{"formula": "Hf₃Rh₂Zn₃ intermetallic", "sg": "P-62m", "xc": "r2SCAN", "bulk modulus [GPa]": 134}
{"formula": "mercuric telluride(211) surface", "sg": "F-43m", "xc": "r²SCAN+rVV10", "surface energy [J/m²]": 0.30}
{"formula": "chromium orthoniobate", "sg": "C2/m", "xc": "r²SCAN+U", "hole mass (along b) [m_e]": 0.68, "hole mass (along a) [m_e]": 2.4}
{"formula": "cubic Ir(111) deposited on cubic SrTe(100)", "xc": "r²SCAN+rVV10 with HSE06 band edges", "remark": "this method failed a lab check: a barrier's change between two metals on one substrate", "electron barrier [eV]": 0.66, "hole barrier [eV]": 1.53}
{"formula": "lanthanum thorium bismuth telluride (LaThBiTe)", "sg": "P4/nmm", "xc": "r2SCAN", "net magnetic moment [μB per atom]": 0.34}
{"formula": "yttrium tungsten boride (YWB₄)", "sg": "Pbam", "case": "(010) face, film thickness 5.8 Å", "xc": "r²SCAN+D3(BJ)", "theoretical band gap [eV]": 0.00}
{"formula": "NbOs₃ intermetallic", "sg": "Pm-3m", "xc": "r2SCAN", "remark": "without LO-TO splitting", "highest zone-center phonon frequency [cm⁻¹]": 193}
{"formula": "HfW₃ intermetallic", "sg": "Immm", "xc": "r2SCAN", "formation energy [eV per atom]": 0.05}
{"formula": "indium uranium bromide (In₂UBr₆)", "sg": "P2₁/c", "xc": "r²SCAN+U", "electrons per atom (filled shells, Br 4p)": 5.3, "band centre from the valence band top (filled shells, Br 4p) [eV]": -2.07}
{"formula": "rubidium yttrium silver telluride (RbY₂AgTe₄)", "sg": "Cmcm", "xc": "r²SCAN+rVV10", "electrons per atom (filled shells, Rb 4p)": 6.0, "band centre from the valence band top (filled shells, Rb 4p) [eV]": -11.06, "electrons per atom (filled shells, Ag 4d)": 9.9, "band centre from the valence band top (filled shells, Ag 4d) [eV]": -4.30, "electrons per atom (filled shells, Y 4d)": 1.8, "electrons per atom (filled shells, Te 5s)": 1.7}
{"formula": "strontium iron ruthenium oxide (Sr₁₀FeRu₄O₂₀)", "sg": "I4/m", "xc": "r²SCAN+U", "rms displacement along one axis at 0 K (Sr) [Å]": 0.040, "rms displacement along one axis at 0 K (Fe) [Å]": 0.037, "rms displacement along one axis at 0 K (Ru) [Å]": 0.029, "rms displacement along one axis at 0 K (O) [Å]": 0.062}
{"formula": "Co₂Sn₅ intermetallic", "sg": "C2/c", "xc": "r2SCAN", "volume [Å³ per atom]": 19.9}
{"formula": "ordered Hf₀.₅Zr₀.₅Mn₂", "sg": "F-43m", "case": "↑↑↓↓ spin order", "xc": "v2-sregTM", "remark": "doubtful", "largest spin moment on one atom [μB]": 1.310}
{"formula": "La₃Zn₉Ga₂ intermetallic", "sg": "Immm", "xc": "r2SCAN", "states at the Fermi level [per eV per atom]": 0.54}
{"formula": "BaB₂C₂", "sg": "I4/mcm", "xc": "PET-OMAD-S (machine-learned potential)", "bulk modulus [GPa]": 126}
{"formula": "Ru2PtGa3", "sg": "P4/mmm", "case": "Mn substituting for Ru, 1 in 8", "xc": "PBEsol", "density of states within about 0.4 eV of the Fermi level [states/eV per atom]": 0.415, "spin polarisation near the Fermi level [%]": -15.88, "net spin moment of the cell [μB]": 3.158, "largest spin moment on one atom [μB]": 2.874}
{"formula": "Sr2Ti6O11N2", "sg": "Cm", "xc": "r²SCAN shifted to the HSE06 gap", "refractive index at long wavelengths": 2.25, "electronic permittivity": 5.06, "refractive index at 589 nm": 2.34, "birefringence at long wavelengths": 0.180, "birefringence at 589 nm": 0.214, "Abbe number": 18}
{"formula": "thorium iron antimonide (ThFe₄Sb₁₂)", "sg": "Im-3", "xc": "r2SCAN", "energy above hull [meV/atom]": 66, "cohesive energy [eV/atom]": 3.34, "density [g/cm³]": 8.43, "formation energy with spin-orbit coupling [eV/atom]": -0.092}
{"formula": "Mn2(TeO3)Br2", "sg": "P21/m", "xc": "r²SCAN+U+rVV10", "field gradient Vzz (Te) [×10²¹ V/m²]": -43.4, "field gradient's asymmetry (Te)": 0.10}
{"formula": "GeAs₂Se₄", "sg": "R-3m", "xc": "HSE06", "theoretical least direct gap [eV]": 0.85, "theoretical band gap with spin-orbit coupling [eV]": 0.76}
{"formula": "cesium bismuth telluride (CsBiTe₂)", "sg": "C2/c", "xc": "HSE06", "theoretical band gap [eV]": 1.69}
{"formula": "BaSeCl", "sg": "Immm", "xc": "r²SCAN+rVV10", "mean Bader basin volume (Ba) [Å³]": 26.6, "mean Bader basin volume (Se) [Å³]": 38.7, "mean Bader basin volume (Cl) [Å³]": 34.4}
{"formula": "GaSiAsTe", "sg": "P3m1", "xc": "r²SCAN and r²SCAN+rVV10", "highest polar longitudinal frequency [cm-1]": 437}
{"formula": "Co₂PdGa₃ intermetallic", "sg": "P4/mmm", "xc": "r2SCAN", "site moments (Co) [μB]": 0.91, "site moments (Pd) [μB]": 0.04}
{"formula": "uranium palladium silicide (UPd₂Si₂)", "sg": "I4/mmm", "case": "under biaxial strain of +3.6% in the (001) plane", "xc": "LDA (VWN)", "theoretical band gap [eV]": 0.00, "measured": "unstrained UPd2Si2 (ThCr2Si2 type, I4/mmm): band gap = 0 eV (a metal, no gap)"}
{"formula": "TmBi₂O₄I", "sg": "P4/mmm", "xc": "r2SCAN", "remark": "4f levels left out", "energy above hull [meV/atom]": 0.0, "density [g/cm³]": 8.88, "formation energy with spin-orbit coupling [eV/atom]": -2.025}
{"formula": "V₄O₃F₉", "sg": "P1", "xc": "HSE06", "theoretical band gap [eV]": 2.32}
{"formula": "zinc beryllium sulfide (ZnBeS₂)", "sg": "Pmc2₁", "xc": "r2SCAN", "largest longitudinal e [C/m²]": 0.06, "largest longitudinal d [pC/N]": 0.5, "largest shear d [pC/N]": 0.9, "size of hydrostatic d [pC/N]": 0.5, "largest longitudinal g [mV m/N]": 6.8, "largest thickness coupling k2 [%]": 0.0}
{"formula": "La2RhNiB2N2", "sg": "P-4m2", "xc": "LDA", "volume [Å³ per atom]": 12.9}
{"formula": "amorphous Hf56Nb22La16Y6 oxide", "xc": "r2SCAN", "remark": "a learned potential made the glass", "static dielectric constant": 19.475}
{"formula": "SrMgZn2Ge2", "sg": "P-3m1", "xc": "r2SCAN", "unscreened plasma energy of free electrons [eV]": 1.81, "least unscreened plasma energy over polarisations [eV]": 1.08, "lowest plasmon [eV]": 12.90, "sunlight absorbed by an opaque piece [%]": 49, "daylight through a 10 nm film [%]": 15, "width of hyperbolic range [eV]": 0.00}
{"formula": "sphalerite-type cadmium(II) telluride", "case": "Fe at the Cd position", "xc": "r²SCAN+rVV10 with HSE06 band edges", "emission width at 300 K (electron capture at charge +1) [eV]": 0.21}